| compound | symmetry | case | functional | result | experiment |
|---|---|---|---|---|---|
| film of AlInN₂(010) (Pmc2₁) [wurtzite (10-10)] on Li₂O(111) (Fm-3m) | - | - | r2SCAN+rVV10 | work of separation 1.52 J/m²; shortest distance across 1.91 Å; interface dipole 2.79 eV | - |
| CdSeO₃ | Pnma, no. 62 | T = 300 K | DFT (r2SCAN) | cubic forces at classical thermal displacements percent of harmonic 16; four phonon percent of heat carrying phonons scattering 7; tunnelling percent of conductivity 8 | - |
| GaCrF6 | P312 | - | r2SCAN+U | volume 11 Å³ per atom | - |
| FeAl2O4 | Fd-3m | - | HSEsol | bulk modulus 217 GPa | bulk modulus 211 GPa |